Co3Cr4(PO4)6 (space group P-1), (010) surface plane, terminated by CrO3 over P by r2SCAN+U => calculated surface electronic gap 1.92 eV
Mo3Se2S4 (space group P3m1) by r2SCAN and r2SCAN+rVV10 => electronic part of the relative permittivity (ε_el) 11.6, ionic contribution to the dielectric constant 0.16, n 3.41, birefringence 1.535, normal-incidence reflectivity from ε_∞ 0.299, electronic polarisability 32.6 Å³ per formula unit